Computed values

| formula | symmetry | method | result |
|---|---|---|---|
| ErV2Fe10 | Immm, #71 | DFT-PBE | volume of the unit cell 332.5 Å³; number of formula units Z 2 |
| PbZn3Se3Te | P3m1, #156 | DFT-r2SCAN | volume of the unit cell (Z = 1) 217.6 Å³; volume per atom 27.21 Å³ |
| 2H-WS2 | - | DFT (LDA) | volume of the unit cell 102.0 Å³; number of atoms in the cell 6 |
| NaCN2H | Pbcm | DFT-r2SCAN | volume of the unit cell 231.2 Å³; number of formula units Z 4 |
| CuScHfGe2Se6 | Pmn2_1, #31 | r2SCAN+D4 | volume of the unit cell (Z = 2) 534.4 Å³ |
| LiAgBeSiS4 | I-4, #82 | r2SCANh | volume of the unit cell (16 atoms) 294.6 Å³; volume per atom 18.41 Å³ |
| MnRu2Ga | R-3m | DFT-r2SCAN | volume of the unit cell (hexagonal axes, 12 atoms) 158.6 Å³ |
| CdZrCSe | P3m1 | PET-OMAD-S+D3(BJ) (machine-learned potential) | volume of the unit cell 84.34 Å³; number of formula units Z 1 |
| ordered LaSb0.8P0.2 | I4/m, #87 | r2SCAN+rVV10 | volume of the unit cell 667.2 Å³; number of atoms in the cell 20 |
| SrPt2SnSi | P4/nmm, #129 | DFT-r2SCAN | volume of the unit cell (10 atoms) 204.6 Å³ |
| SnPb5SeTe2S3 | Pm, #6 | DFT-r2SCAN | volume of the unit cell (12 atoms) 370.4 Å³; volume per atom 30.87 Å³ |
| rock salt GaN | Fm-3m, #225 | DFT-HSE06 | volume of the unit cell (8 atoms) 74.57 Å³ |
| Cs2NaGaBr6 | Fm-3m, #225 | DFT-HSE06 | volume of the unit cell 1342 Å³; number of formula units Z 4 |
| TiTaNb2C2 | P3m1, #156 | DFT-r2SCAN | volume of the unit cell 82.63 Å³; number of formula units Z 1 |
| RuCu2Al2 | Cm, #8 | DFT-PBEsol | volume of the unit cell 128.9 Å³; number of atoms in the cell 10; volume per atom 12.89 Å³ |
| DyGa3 | R-3m, #166 | DFT-r2SCAN | volume of the unit cell (hexagonal axes, Z = 12) 906.7 Å³; volume per atom 18.89 Å³ |